Q: What does DFT-r2SCAN give for spinel CuFeCr4S8?
A: The gravimetric heat capacity (T = 300 K) is 0.534 kJ/(kg K).

Task: estimate the r2SCAN+U result for Ta2VO6 (P42/mnm).
Answer: gravimetric heat capacity (T = 300 K) 0.336 kJ/(kg K)